First-principles data

According to HSE06, zircon-type bismuth vanadate has a calculated energy gap of 3.68 eV.